{"formula": "GeSiO4", "sg": "C2221", "xc": "PBEsol", "unit cell volume [Å³]": 347.2, "number of formula units Z": 4, "volume per atom [Å³]": 14.47}
{"formula": "Hg2PdF4", "sg": "Immm", "xc": "optB86b-vdW", "unit cell volume (Z = 2) [Å³]": 253.4, "volume per atom [Å³]": 18.10}
{"formula": "SrMg₂Cu₂", "sg": "#69", "xc": "MS0", "unit cell volume (20 atoms) [Å³]": 442.1}
{"formula": "Ga₃BN₂As₂", "sg": "#8", "xc": "OFR2", "unit cell volume (16 atoms) [Å³]": 232.5}
{"formula": "Sc₂TiO₅", "sg": "#62", "xc": "r2SCAN", "unit cell volume (Z = 4) [Å³]": 370.6}
{"formula": "Ba₃Pb₃P₄S₁₆", "sg": "#12", "xc": "PET-OMat-S (machine-learned potential)", "unit cell volume (Z = 2) [Å³]": 1351}
{"formula": "MgZrBi", "sg": "#129", "xc": "r2SCAN", "unit cell volume (Z = 2) [Å³]": 146.6}
{"formula": "Ag6Si2O7", "sg": "C2/m", "xc": "r2SCAN", "unit cell volume [Å³]": 1279, "number of formula units Z": 6}